{"formula": "Sc3Te2Se2", "sg": "C2/m", "xc": "r2SCAN+rVV10", "enthalpy of formation [eV/atom]": -1.70}
{"formula": "Sc2S3", "sg": "C2/m", "xc": "HSE06", "computed minimum direct energy gap [eV]": 2.538, "measured": "Sc2S3 (Fddd): band gap 2.8 eV"}
{"formula": "SnAl2O4", "sg": "Ama2", "xc": "r²SCAN", "centre of the most intense infrared absorption band [cm⁻¹]": 767, "I_IR of the strongest band [km/mol]": 551, "combined IR intensity of all vibrational modes [km/mol]": 5230, "frequency of the highest polar LO mode [cm⁻¹]": 994}
{"formula": "TiCaF5", "sg": "C2/c", "xc": "r2SCAN+U", "hole effective mass along c [mₑ]": 10, "hole effective mass along b [mₑ]": 24}
{"formula": "AgLiK2Te2", "sg": "Ibam", "xc": "r2SCAN+rVV10", "electron effective mass along b [mₑ]": 0.23, "effective mass of electrons along the crystallographic c axis [mₑ]": 0.24, "m_e*[100] [mₑ]": 0.25}
{"formula": "SnBe7Cu16CaSi7Te32", "sg": "P-42m", "xc": "HSEsol", "total magnetic moment per atom [μB/atom]": 0.00}
{"formula": "AgYOTe", "sg": "P4/nmm", "xc": "r2SCAN+SOC", "thermoelectric power of the undoped crystal at 900 K with density-of-states scattering [uV/K]": 494}
{"formula": "NbK2FrO4", "sg": "I-42m", "xc": "rVV10", "computed band gap [eV]": 3.30}